RbAuH₂I₄ (I222) | r²SCAN+D4 | unit-cell volume (Z = 2) 533.3 Å³
Ti₂HfCN₂ (Immm) | PET-MAD-S 1.6 (machine-learned potential) | unit-cell volume (Z = 2) 126.3 Å³ | volume per atom 10.53 Å³
Cu₇Se₄ (P1̄) | DFT-r2SCAN | unit-cell volume (11 atoms) 203.9 Å³
Pt₃SSe₅ (P3m1) | DFT (LDA) | unit-cell volume 171.0 Å³ | number of formula units Z 1
Sr₄Sn₅Ge₂ (P2/m) | DFT-r2SCAN | unit-cell volume 335.2 Å³ | number of formula units Z 1
Ba₂AlAu (Amm2) | DFT-HSE06 | unit-cell volume 289.4 Å³ | number of atoms in the cell 8 | volume per atom 36.17 Å³
LiCaBi2 (Fm-3m) | DFT-r2SCAN | unit-cell volume (Z = 4) 445.6 Å³
BaSnF₆ (R3̄) | DFT-r2SCAN | unit-cell volume (hexagonal axes) 350.9 Å³ | number of formula units Z 3
UTiO₅ (Pbcm) | HSE06+D3 | unit-cell volume (Z = 4) 361.8 Å³ | volume per atom 12.92 Å³
MgP₄O₈ (P1̄) | DFT-HSE06 | unit-cell volume 175.1 Å³ | number of atoms in the cell 13
NbW₃S₈ (Pmm2) | r²SCAN+rVV10 | unit-cell volume (12 atoms) 220.7 Å³
Cs₂NiSnCl₆ (Fm3̄m) | r²SCAN+rVV10 | unit-cell volume 1105 Å³ | number of atoms in the cell 40
ScTaO4 (P-4m2) | DFT-PBE | unit-cell volume 64.15 Å³ | number of formula units Z 1
Sn3GeO8 (Immm) | rigid-ion Morse (force field) | unit-cell volume 271.4 Å³ | number of atoms in the cell 24 | volume per atom 11.31 Å³
ZrPdSn (Pnma) | PET-OMAD-S (machine-learned potential) | unit-cell volume (Z = 4) 229.8 Å³ | volume per atom 19.15 Å³
Cs₂PdCl₅ (P4/mmm) | r²SCAN+rVV10 | unit-cell volume (8 atoms) 255.3 Å³ | volume per atom 31.91 Å³
K₃NaNb₄O₁₂ (Im3̄m) | SevenNet-0 (machine-learned potential) | unit-cell volume 529.7 Å³ | number of atoms in the cell 40
In₂S₃ (R3̄) | DFT-r2SCAN | unit-cell volume (hexagonal axes) 693.4 Å³ | number of formula units Z 6
Sn3AsSCl (P21/m) | r²SCAN+rVV10 | unit-cell volume (Z = 2) 314.0 Å³
PbBiAsTe (P4/mmm) | r²SCAN+rVV10 | unit-cell volume 120.4 Å³ | number of formula units Z 1 | volume per atom 30.09 Å³
Ru₂Ge (P6₃/mmc) | DFT-r2SCAN | unit-cell volume (6 atoms) 84.18 Å³ | volume per atom 14.03 Å³
Rb₃EuSb₂O₆ (P3̄m1) | DFT-r2SCAN | unit-cell volume (Z = 1) 248.8 Å³
CdZnSi₂As₄ (I4̄) | DFT-r2SCAN | unit-cell volume (16 atoms) 363.0 Å³
Rb₂PbCl₄ (C2/m) | DFT-PBEsol | unit-cell volume (14 atoms) 444.5 Å³